Simulation summary

Calculations on AlB7N8 [Imm2] with GFN1-xTB (tight binding) (remark: doubtful: it relaxed to a cell whose proportions differ from the given one's by over 8%) yield a cell volume V of 341.0 Å³ and a number of formula units Z of 2.
Calculations on hexagonal Nb4SiC2P [P-6m2] with r²SCAN yield a cell volume V of 110.3 Å³, a number of formula units Z of 1 and a volume per atom of 13.79 Å³.
Calculations on orthorhombic UO2Cl2 (uranyl chloride) [Pnma] with r²SCAN+U yield a cell volume V (Z = 4) of 432.8 Å³.
Calculations on LiAgV2O4F4 [P2/c] with r²SCAN yield a cell volume V (Z = 2) of 273.8 Å³.
Calculations on Cm3TaO7 [Ama2] with r²SCAN yield a cell volume V (44 atoms) of 634.9 Å³.
With vdW-DF2, we obtain for tetragonal Al4SnSb [P4/mmm] a cell volume V (Z = 1) of 155.9 Å³.
Calculations on triclinic Li3ZnNb4O12 [P1] with r²SCAN yield a cell volume V of 215.0 Å³ and a number of formula units Z of 1.
Calculations on Ag [Fm-3m] with revPBE yield a cell volume V (4 atoms) of 74.37 Å³.